Simulation summary

MACE-MPA-0 (machine-learned potential) predicts that MgHfPt4Zn2 [P4/mmm] has a volume of the unit cell of 127.3 Å³, a number of formula units Z of 1 and a volume per atom of 15.92 Å³. PET-OMat-S (machine-learned potential) predicts that BaSrSc4In2Ga2 [Amm2] has a cell volume V (20 atoms) of 568.9 Å³ and a volume per atom of 28.44 Å³. HSE06 gives LaC2 [Fmmm] a cell volume (12 atoms) of 203.4 Å³. LDA gives VMnFeSn [F-43m] a unit cell volume of 200.2 Å³, a number of formula units Z of 4 and a volume per atom of 12.51 Å³. PW91 gives cubic TaC a volume of the unit cell (Z = 4) of 90.26 Å³ and a volume per atom of 11.28 Å³. PBEsol predicts that Mn2SiS4 [Pnma] has a volume of the unit cell of 513.2 Å³ and a number of formula units Z of 4. r2SCAN predicts that Ti3CN2 [P-3m1] has a unit cell volume of 58.14 Å³ and a number of atoms in the cell of 6. r2SCAN+rVV10 predicts that GaSe2 [P-1] has a cell volume V of 153.8 Å³ and a number of atoms in the cell of 6. PBE predicts that Sc2CoCuGa2 [P21/m] has a volume of the conventional unit cell (12 atoms) of 194.3 Å³ and a volume per atom of 16.19 Å³. r2SCAN+rVV10 gives Si2H2Cl4 [P21/c] a unit cell volume (Z = 2) of 361.5 Å³ and a volume per atom of 22.59 Å³. r2SCAN predicts that PdPtIn [C2/m] has a volume of the conventional unit cell of 199.2 Å³ and a number of formula units Z of 4. PBEsol gives Al2SiTe [I-42d] a unit cell volume of 418.8 Å³ and a number of atoms in the cell of 16. HSE06 predicts that Li2MgNb4O8 [R-3m] has a conventional cell volume (hexagonal axes) of 951.3 Å³ and a number of formula units Z of 6. r2SCAN predicts that MgGe [Pnma] has a volume of the unit cell of 159.5 Å³ and a number of formula units Z of 4. r2SCAN predicts that Li3BiBr3Cl3 [P31m] has a cell volume V (Z = 1) of 272.0 Å³. r2SCAN predicts that KCdP [P63/mmc] has a unit-cell volume (6 atoms) of 166.5 Å³ and a volume per atom of 27.75 Å³.